First-principles data

Within SevenNet-0 (machine-learned potential), Hf4CO in I41md is found to have a unit cell volume (Z = 4) of 381.3 Å³.

orthorhombic MgPbS2 in No. 59 was studied in MACE-MPA-0 (machine-learned potential), where its unit cell volume (Z = 2) equals 180.5 Å³.

Within r2SCAN, tetragonal Ru5Rh4 in No. 139 is found to have a unit cell volume (Z = 2) of 245.0 Å³.

Within AM05, hexagonal ScTe in No. 194 is found to have a unit cell volume (8 atoms) of 197.3 Å³ and a volume per atom of 24.67 Å³.

chalcopyrite MgSiN2 was studied in PET-OMAD-S+D3(BJ) (machine-learned potential), where its unit cell volume (16 atoms) equals 166.7 Å³.

Within BEEF-vdW, tetragonal Ca3MgCu2 in No. 123 is found to have a unit cell volume (Z = 1) of 156.9 Å³ and a volume per atom of 26.15 Å³.

tetragonal La2Ni4InSi3 in No. 115 was studied in SevenNet-l3i5 (machine-learned potential), where its unit cell volume equals 170.8 Å³ and its number of atoms in the cell equals 10.

Within PBE+D3(BJ), MoReS2Se2 in Cm is found to have a unit cell volume (Z = 2) of 219.8 Å³.